ScRuIn (P-62m) / PET-MAD-S 1.6 (machine-learned potential) / cell volume (Z = 3) 168.8 Å³ / volume per atom 18.75 Å³